First-principles data

DFT (PBEsol) predicts that Ca₂STe (space group R3m, No. 160) has a lowest zone-center optical phonon frequency (negative if imaginary) of 112.3 cm-1, a mean phonon thermal conductivity κph at a temperature of 300 K of 3.489 W/(m·K), a phonon thermal conductivity κph in the plane normal to c at room temperature of 3.755 W/(m·K), a lattice thermal conductivity κL along c at room temperature of 2.958 W/(m·K) and an orientation-averaged phonon thermal conductivity at room temperature for isotopically pure material of 3.563 W/(m·K).
PBEsol+D4 gives rock-salt ZnO (space group Fm-3m) (-1% uniaxial strain along [111]) a static k value of 25. As measured, unstrained ZnO (P63mc) has a static permittivity of 8.75.
WC gives CaO2 (space group C2/c) (+3% uniaxial strain along [010], other dimensions held) a calculated smallest direct gap of 3.098 eV.
r2SCAN+rVV10 predicts that Ba6PS2At3 (space group C2/m) has an electron occupation of the 6p subshell per astatine atom of 5.7 and a mean energy of the filled astatine 6p states measured from the Fermi level of -5.07 eV.